DFT results

| Compound | Symmetry | Theory | Remark | Result |
|---|---|---|---|---|
| In2TeSe4 | I4/m | r2SCAN+rVV10 | - | crystallographic density D$_x$ 5.61 g/cc; signed distance to the hull of all other phases (positive above) -2 meV per atom; cohesive energy 3.15 eV atom⁻¹ |
| amorphous Hf46Al29Sc13Si12 oxide | - | r2SCAN+rVV10 | a learned potential made the glass | dens. 6.313 g/cc; tensile modulus 141.190 GPa; avg. CN of cations 5.507; mean bond length 1.993 angstrom; energy of formation -3.495 eV atom⁻¹ |